Task: estimate the rVV10 result for triclinic C15H15N3O2 [P-1] (at 2 GPa).
Answer: longest distance from H to its first shell of neighbours 1.101 Å and change in volume -9.844 %